Computed values

CuIn₃Sb₂Te₂ (Cm, No. 8)
functional: r2SCAN+rVV10
density: 5.84 g/cm³
energy above competing phases: 20 meV/atom
cohesive energy: 3.08 eV/atom

La₂Au₃Zn₂ (Cmcm, No. 63)
functional: r²SCAN
states at the Fermi level per eV per atom of its element (La 5d): 1.09
states at the Fermi level per eV per atom of its element (La 4f): 0.14
states at the Fermi level per eV per atom of its element (Au 5d): 0.056
states at the Fermi level per eV per atom of its element (Zn 3d): 0.007